SnRh₂Zr₂ in #127 / r²SCAN / imaginary part of the interband dielectric function at 0.5 eV: 73 / imaginary part of the interband dielectric function at 0.75 eV: 57 / imaginary part of the interband dielectric function at 1 eV: 56 / imaginary part of the interband dielectric function at 1.25 eV: 37 / imaginary part of the interband dielectric function at 1.5 eV: 19 / imaginary part of the interband dielectric function at 2 eV: 23
Hg₂BaRb₂Se₄ in #12 / HSE06 / theoretical lowest direct bandgap: 1.68 eV / theoretical band gap with SOC: 1.58 eV / theoretical minimum direct band gap with spin-orbit coupling: 1.58 eV
Cs₃Sb₂N₃O₉F₆ in #15 / r²SCAN / 2p-projected electron count per N site in the occupied bands: 1.8 / centroid of the occupied N 2p PDOS (E_VBM = 0): -7.72 eV / 2p-projected electron count per O site in the occupied bands: 4.5 / centroid of the occupied O 2p PDOS (E_VBM = 0): -3.09 eV / 2p-projected electron count per F site in the occupied bands: 5.6 / centroid of the occupied F 2p PDOS (E_VBM = 0): -3.47 eV
CsPH2Cl8 in P-1 / r2SCAN+rVV10 / electric field gradient Vzz at Cs: 3.20 ×10²¹ V/m² / Cs-site field-gradient asymmetry parameter: 0.19 / Cs quadrupolar coupling constant CQ (absolute value): 0.266 MHz / highest-frequency Cs NQR line: 0.057 MHz / electric field gradient Vzz at P: -0.89 ×10²¹ V/m² / P-site field-gradient asymmetry parameter: 0.96